Simulation summary

Compound & Symmetry & System & lab value & Method & Remark & Calculated E$_{g}$^opt [eV] \\
\hline
ilmenite BiNaO$_{3}$ & R$\bar{3}$, #148 & geometry: r2SCAN & band gap = 2.6 eV & r2SCAN with independent particles and HSE06's gap, where absorption reaches 1 per μm & by direct transitions alone, 0.22 eV above the indirect gap & 2.86 \\